First-principles data

| Formula | Space group | Theory | Result |
|---|---|---|---|
| lanthanum platinum aluminum silicide LaPt₂Al₄Si | P4/nmm | DFT-r2SCAN | number of 5d electrons per lanthanum atom in filled states 2.2; band center ε_5d − EF of occupied La states -2.74 eV; number of 4f electrons per lanthanum atom in filled states 0.2; band center ε_4f − EF of occupied La states -1.97 eV; number of 5d electrons per platinum atom in filled states 9.0; band center ε_5d − EF of occupied Pt states -4.25 eV |
| intermetallic CaRhPd₂In₄ | R-3m | DFT-r2SCAN | number of 5p electrons per indium atom in filled states 2.2; band center ε_5p − EF of occupied In states -3.01 eV |
| Y6GaTe3Se2 | C2/m | r2SCAN+rVV10 | number of 5s electrons per tellurium atom in filled states 1.6; band center ε_5s − EF of occupied Te states -12.61 eV; number of 5p electrons per tellurium atom in filled states 4.6; band center ε_5p − EF of occupied Te states -4.22 eV; number of 4p electrons per selenium atom in filled states 4.6; band center ε_4p − EF of occupied Se states -5.05 eV |
| barium mercury protactinium chloride BaHgPaCl₆ | P-31c | r2SCAN+rVV10 | number of 5p electrons per barium atom in filled states 6.0; occupied Ba 5p band center relative to the valence band maximum -13.61 eV; number of 5d electrons per mercury atom in filled states 10; occupied Hg 5d band center relative to the valence band maximum -4.90 eV; number of 6d electrons per protactinium atom in filled states 2.1; number of 5f electrons per protactinium atom in filled states 1.8 |
| Ti2MnGa2 | P4/mbm | DFT-r2SCAN | number of 3d electrons per titanium atom in filled states 2.9; band center ε_3d − EF of occupied Ti states -1.42 eV; number of 3d electrons per manganese atom in filled states 5.6; band center ε_3d − EF of occupied Mn states -2.66 eV; number of 4s electrons per gallium atom in filled states 1.2; band center ε_4s − EF of occupied Ga states -6.91 eV |
| Sc4SiC2Sb | P-6m2 | DFT-r2SCAN | number of 3d electrons per scandium atom in filled states 1.7; number of 3p electrons per silicon atom in filled states 3.0; band center ε_3p − EF of occupied Si states -2.01 eV; number of 2p electrons per carbon atom in filled states 3.5; band center ε_2p − EF of occupied C states -2.04 eV; number of 5s electrons per antimony atom in filled states 1.7 |
| intermetallic NbFeRuZn | I-4m2 | DFT-r2SCAN | number of 4d electrons per niobium atom in filled states 4.5; band center ε_4d − EF of occupied Nb states -2.64 eV; number of 3d electrons per iron atom in filled states 6.7; band center ε_3d − EF of occupied Fe states -2.70 eV; number of 4d electrons per ruthenium atom in filled states 7.5; band center ε_4d − EF of occupied Ru states -2.54 eV |
| Y2MnNi3Ga4 | P-4m2 | DFT-r2SCAN | number of 4s electrons per gallium atom in filled states 1.2; band center ε_4s − EF of occupied Ga states -6.75 eV; number of 4p electrons per gallium atom in filled states 2.5; band center ε_4p − EF of occupied Ga states -2.79 eV |
| intermetallic Pu₂Ir₃Al | R-3m | DFT-r2SCAN | number of 3p electrons per aluminum atom in filled states 1.9; band center ε_3p − EF of occupied Al states -3.65 eV |
| RbNdW2O8 | C2/c | DFT-r2SCAN | number of 4p electrons per rubidium atom in filled states 6.0; occupied Rb 4p band center relative to the valence band maximum -8.17 eV; number of 5d electrons per neodymium atom in filled states 1.1; occupied Nd 5d band center relative to the valence band maximum -2.51 eV; number of 5d electrons per tungsten atom in filled states 3.1; occupied W 5d band center relative to the valence band maximum -3.66 eV |
| MoP2O6(P2O7) | P212121 | DFT-r2SCAN | number of 4d electrons per molybdenum atom in filled states 3.4; occupied Mo 4d band center relative to the valence band maximum -5.63 eV; number of 3p electrons per phosphorus atom in filled states 1.1; occupied P 3p band center relative to the valence band maximum -5.59 eV; number of 2p electrons per oxygen atom in filled states 4.9; occupied O 2p band center relative to the valence band maximum -3.21 eV |
| SbP3Se9 | Cc | r2SCAN+rVV10 | number of 5s electrons per antimony atom in filled states 1.9; occupied Sb 5s band center relative to the valence band maximum -8.42 eV; number of 5p electrons per antimony atom in filled states 2.6; number of 3p electrons per phosphorus atom in filled states 3.0; number of 4p electrons per selenium atom in filled states 4.3; occupied Se 4p band center relative to the valence band maximum -2.63 eV |
| Fr₃P₂Cl₉ | P-3m1 | r2SCAN+rVV10 | number of 3p electrons per phosphorus atom in filled states 2.3; number of 3p electrons per chlorine atom in filled states 5.4; occupied Cl 3p band center relative to the valence band maximum -3.02 eV |
| rubidium aluminum arsenide Rb₆AlAs₃ | P2₁/m | r2SCAN+rVV10 | number of 4p electrons per rubidium atom in filled states 6.0; occupied Rb 4p band center relative to the valence band maximum -12.43 eV; number of 3p electrons per aluminum atom in filled states 2.0; number of 4s electrons per arsenic atom in filled states 1.7; occupied As 4s band center relative to the valence band maximum -9.41 eV; number of 4p electrons per arsenic atom in filled states 4.6 |
| potassium thallium strontium chloride KTlSrCl₆ | P-31c | r2SCAN+rVV10 | number of 3p electrons per potassium atom in filled states 6.0; occupied K 3p band center relative to the valence band maximum -10.84 eV; number of 6s electrons per thallium atom in filled states 1.0; occupied Tl 6s band center relative to the valence band maximum -5.30 eV; number of 6p electrons per thallium atom in filled states 1.3; number of 3p electrons per chlorine atom in filled states 5.6 |
| intermetallic Hf₃Pd₂PtAl₃ | P-6 | DFT-r2SCAN | number of 5d electrons per hafnium atom in filled states 2.9; band center ε_5d − EF of occupied Hf states -2.65 eV; number of 4d electrons per palladium atom in filled states 9.2; band center ε_4d − EF of occupied Pd states -4.23 eV; number of 5d electrons per platinum atom in filled states 8.8; band center ε_5d − EF of occupied Pt states -4.38 eV |